crystal & space group & method & result \\
\hline
FeLuPoO$_6$ & P$\bar{3}$1c, trigonal & r2SCAN+U & largest sphere-integrated spin magnetisation 4.02 Bohr magnetons \\
NbMn$_3$O$_8$ & Cc, monoclinic & r2SCAN+U & largest sphere-integrated spin magnetisation 3.29 Bohr magnetons; energy of the lowest competing magnetic order relative to the lowest altermagnetic order -5.1 meV per magnetic atom \\
C$_6$H$_6$Cl$_2$FeN$_2$S$_2$ & C2/c, monoclinic & r2SCAN+rVV10 & largest sphere-integrated spin magnetisation 3.44 Bohr magnetons \\
Fe2InI8 & Cm & r2SCAN+U+rVV10 & largest sphere-integrated spin magnetisation 3.79 Bohr magnetons \\